Calculated properties

With HSE06, we obtain for Ca on Al's site next to a vacancy of Al in alpha-Al2O3 (space group R-3c) (remark: Ca_Al–v_Al(0) can rearrange into a lower defect; Ca_Al–v_Al can rearrange into a lower defect; v_Al can rearrange into a lower defect) a binding energy (positive if they attract) (between neutral defects) of 1.64 eV.

Calculations on N on Ge's site next to S on Ge's site in diamond-cubic Ge (space group Fd-3m) with HSE06 yield a binding energy (positive if they attract) (N_Ge(0) + S_Ge(+1) → N_Ge–S_Ge(+1)) of 2.29 eV.

With HSE06, we obtain for the H interstitial next to a native N interstitial in w-AlN (remark: H_i–N_i(-4) may not be converged) a binding energy (positive if they attract) (H_i(-1) + N_i(-3) → H_i–N_i(-4)) of -0.79 eV.

Calculations on Ge on Ga's site next to interstitial N in wurtzite GaN (space group P63mc) with HSE06 yield a binding energy (positive if they attract) (Ge_Ga(+1) + N_i(+1) → Ge_Ga–N_i(+2)) of -0.67 eV, a binding energy (positive if they attract) (Ge_Ga(+1) + N_i(0) → Ge_Ga–N_i(+1)) of 0.17 eV and a binding energy (positive if they attract) (Ge_Ga(+1) + N_i(-1) → Ge_Ga–N_i(0)) of 0.97 eV.

With HSE06, we obtain for a Be substitutional on Si next to an O substitutional on C in 4H-SiC (space group P63mc, #186) a binding energy (positive if they attract) (Be_Si(-2) + O_C(+2) → Be_Si–O_C(0)) of 3.51 eV.

Calculations on a Nb substitutional on Zr next to a Si substitutional on Zr in monoclinic ZrO2 with r2SCAN (remark: some electrons of Nb_Zr–Si_Zr(-2) may be the host's own) yield a binding energy (positive if they attract) (Nb_Zr(-1) + Si_Zr(-1) → Nb_Zr–Si_Zr(-2)) of 0.01 eV.

With HSE06, we obtain for a B substitutional on Si next to a F substitutional on O in orthorhombic Si2N2O (space group Cmc21, #36) (remark: B_Si–F_O(-2) is lower with its parts further apart; the host may rearrange around B_Si–F_O(-2)) a binding energy (positive if they attract) (Fermi level at the conduction band's bottom) of -1.47 eV.

With PBE0, we obtain for a F substitutional on O next to the N interstitial in monoclinic HfO2 (space group P21/c, #14) (remark: F_O–N_i can rearrange into a lower defect; N_i can rearrange into a lower defect) a binding energy (positive if they attract) (F_O(+1) + N_i(+3) → F_O–N_i(+4)) of -0.37 eV, a binding energy (positive if they attract) (F_O(+1) + N_i(+2) → F_O–N_i(+3)) of -0.20 eV, a binding energy (positive if they attract) (F_O(+1) + N_i(+1) → F_O–N_i(+2)) of -0.07 eV and a binding energy (positive if they attract) (F_O(+1) + N_i(-1) → F_O–N_i(0)) of 0.58 eV.

Calculations on a B substitutional on Si next to a B substitutional on Si in hafnon (HfSiO4) with HSE06 (remark: the host may rearrange around B_Si–B_Si(0)) yield a binding energy (positive if they attract) (between neutral defects) of 0.68 eV.

Calculations on a S substitutional on O next to a Zr substitutional on Ga in β-Ga2O3 with HSE06 yield a binding energy (positive if they attract) (S_O(+2) + Zr_Ga(+1) → S_O–Zr_Ga(+3)) of -1.08 eV and a binding energy (positive if they attract) (S_O(0) + Zr_Ga(+1) → S_O–Zr_Ga(+1)) of -0.56 eV.

Calculations on a Mg substitutional on Si next to a Ti substitutional on Si in beta-Si3N4 with r2SCAN (remark: some electrons of Mg_Si–Ti_Si(-3) may be the host's own) yield a binding energy (positive if they attract) (Mg_Si(-2) + Ti_Si(-1) → Mg_Si–Ti_Si(-3)) of -1.11 eV.

Calculations on a substitutional Pt impurity next to a native Si interstitial in diamond cubic Si (space group Fd-3m, #227) with HSE06 (remark: Pt_Si–Si_i(+1) has rearranged away from the named sites) yield a binding energy (positive if they attract) (Pt_Si(0) + Si_i(+1) → Pt_Si–Si_i(+1)) of 3.23 eV.

With r2SCAN, we obtain for a N monovacancy next to the H interstitial in c-BN (remark: v_N–H_i(-1) can rearrange into a lower defect; v_N–H_i can rearrange into a lower defect; v_N can rearrange into a lower defect) a binding energy (positive if they attract) (v_N(0) + H_i(-1) → v_N–H_i(-1)) of 4.11 eV.

Calculations on Ge on La's site next to N on O's site in hexagonal La2O3 (space group P-3m1) with PBE0 (remark: Ge_La–N_O(+8) may not be converged; the host may rearrange around N_O(+7); N_O(+7) may not be converged) yield a binding energy (positive if they attract) (Ge_La(+1) + N_O(+7) → Ge_La–N_O(+8)) of 0.45 eV.

With HSE06, we obtain for Al on Ge's site next to Hf on Ge's site in alpha-quartz GeO2 (space group P3121) (remark: the host may rearrange around Al_Ge–Hf_Ge(+1)) a binding energy (positive if they attract) (Al_Ge(+1) + Hf_Ge(0) → Al_Ge–Hf_Ge(+1)) of 0.08 eV.

With HSE06, we obtain for C on O's site next to Sn on In's site in bixbyite In2O3 (space group Ia-3) (remark: C_O–Sn_In(+7) has rearranged away from the named sites; C_O–Sn_In(+7) may not be converged; C_O(+6) may not be converged) a binding energy (positive if they attract) (C_O(+6) + Sn_In(+1) → C_O–Sn_In(+7)) of -2.36 eV.

With HSE06, we obtain for Al on Ga's site next to Mg on Zn's site in InGaZnO4 (space group P2/m) (an ordered alloy) a binding energy (positive if they attract) (Al_Ga(0) + Mg_Zn(0) → Al_Ga–Mg_Zn(0)) of 0.01 eV.

With HSE06, we obtain for a Sr substitutional on Hf next to a Ti substitutional on Hf in HfZrO4 (space group Pc, #7) (ordered alloy structure) (remark: the host may rearrange around Sr_Hf–Ti_Hf(0)) a binding energy (positive if they attract) (between neutral defects) of 0.72 eV.

Calculations on O on As's site next to O on As's site in zinc-blende GaAs (space group F-43m) with HSE06 yield a binding energy (positive if they attract) (Fermi level at the valence band's top) of 0.07 eV.

Calculations on a Ca monovacancy next to the H interstitial in fluorite CaF2 with r2SCAN (remark: v_Ca–H_i(-3) may not be converged) yield a binding energy (positive if they attract) (v_Ca(-2) + H_i(-1) → v_Ca–H_i(-3)) of -0.76 eV.

With HSE06, we obtain for a Hf substitutional on Si next to an O monovacancy in quartz (SiO2) (space group P3221, #154) (remark: Hf_Si–v_O(+2) may not be converged) a binding energy (positive if they attract) (Hf_Si(0) + v_O(+2) → Hf_Si–v_O(+2)) of 1.61 eV.

Calculations on a Be substitutional on Ga next to a Te substitutional on Sb in cubic GaSb with HSE06 yield a binding energy (positive if they attract) (Fermi level at the valence band's top) of 0.34 eV, a binding energy (positive if they attract) (Fermi level at mid-gap) of 0.34 eV, a binding energy (positive if they attract) (Fermi level at the conduction band's bottom) of 0.34 eV and a binding energy (positive if they attract) (between neutral defects) of 1.10 eV.